Simulation summary

- tetragonal Cu3SbSe4 [I-42m, #121]: optB88-vdW compression modulus 60 GPa
- orthorhombic Cu3P4S3Br3 [Pnma, #62], substitutional tellurium impurity at the bromine site (TeBr), Wyckoff position 8d at (0.2, 0.05, 0.84): r²SCAN with HSE06 band edges ZPL for capture of a valence-band hole (initial charge state -1) 1.41 eV, Franck–Condon shift for hole capture at charge -1 0.19 eV, average phonon energy ⟨ħω⟩ for hole trapping at a defect of charge -1 28 meV, lower bound on the HR factor for hole capture at charge -1 6.7, ΔE_b (classical, nonradiative hole capture, q = -1) 1.96 eV, luminescence band maximum for radiative capture of a hole by the defect with charge -1 1.22 eV